DFT results

## CaCu3Ru4O12 in Im-3
r2SCAN results
frequency of the uppermost O NQR line: 1.57 MHz

## Rb₂Ca₂NpO₆ in No. 12
HSE06 results
calculated E_g: 4.3 eV

## Fe₃Al₂Si₄ in No. 63
r2SCAN results
resistivity × MFP, worst axis: 213 ×10⁻¹⁶ Ω m²

## ScWMo₄ in No. 12
r2SCAN results
elastic stiffness constant C44: 83.2 GPa
elastic stiffness constant C55: 98.4 GPa
elastic stiffness constant C66: 84.5 GPa
elastic stiffness constant C15: 11.4 GPa
elastic stiffness constant C25: 9.4 GPa
elastic stiffness constant C35: -15.7 GPa

## TaPt₈Zn₂ in No. 12
r2SCAN results
absolute value of eQV_zz/h at the zinc nucleus: 6.47 MHz
frequency of the uppermost Zn NQR line: 1.87 MHz

## dolomite CaMg(CO₃)₂ in No. 148
r2SCAN+rVV10, Reuss's bound, as under hydrostatic pressure results
incompressibility: 98 GPa
experiment: bulk modulus = 94.9 GPa (dolomite, isotropic polycrystal average)

## Zr₆CoNi in No. 139
r2SCAN results
net magnetization: 0.1 μ_B/atom

## FeSiB in No. 63, (130) facet
r2SCAN results
WF: 5.0 eV

## Dy₆Al₂O in No. 225
MACE-MPA-0 (machine-learned potential) results
isotropic shear modulus μ (Hill approximation): 38.98 GPa
Young's modulus (Voigt–Reuss–Hill average): 98.02 GPa
C11: 113.2 GPa
C12: 44.43 GPa
C44: 42.40 GPa
ν_H: 0.257

## LaPt₃Au₂ in No. 191
r2SCAN results
density of states at the Fermi energy: 0.45 per eV per atom

## C₁₈H₁₄ClNO₄ in No. 2
r2SCAN+rVV10 results
principal EFG component V_zz at the N site: -6.28 ×10²¹ V/m²
N quadrupolar asymmetry parameter η_Q: 0.10
absolute value of eQV_zz/h at the nitrogen nucleus: 3.10 MHz
frequency of the uppermost N NQR line: 2.40 MHz
principal EFG component V_zz at the Cl site: 32.7 ×10²¹ V/m²
Cl quadrupolar asymmetry parameter η_Q: 0.03

## PtCu2Zn in Pmmn
r2SCAN results
absolute value of eQV_zz/h at the zinc nucleus: 6.56 MHz
frequency of the uppermost Zn NQR line: 1.80 MHz